Computed values

Gd₂S₅Sn (space group Pbam, #55) | PBE | highest magnetic moment on any atom: 6.89 μ_B | J_s: 0.00 T | ferromagnetic stabilization energy relative to the lowest competing magnetic order: -4 meV per magnetic atom
C₂HfNb (space group R-3m, #166) | SevenNet-0 (machine-learned potential) | min. optical phonon freq. at Γ (imag. as negative): 118.0 cm-1
Ba₄Mo₅O₁₅ (space group P4/m, #83) | r2SCAN | cell volume per atom: 13 Å^3/atom
CrSb₄V (space group P4/nbm, #125) | r2SCAN | modulus of rigidity (G): 19.5 GPa | E-modulus: 52 GPa
zinc-blende gallium(III) antimonide, -1.2% biaxial strain in the (001) plane | PBEsol | cell volume per atom: 28 Å^3/atom
CsRbCaSi4 (space group P21/m) | HSE06 | calculated direct band gap: 2.21 eV
scheelite-type PbWO4 (space group I41/a) | r2SCAN | ρ_calc: 8.36 g/cm³ | cohesion energy: 5.78 eV per atom; vs measured: density = 8.46 g/cm³ (given as specific gravity)
AgAu (space group P3m1, #156) | BLYP | formation enthalpy: 0.0 eV per atom; vs measured: Ag0.5Au0.5 (alloy, Fm-3m): formation enthalpy = -0.95 kcal/mol (solid solution)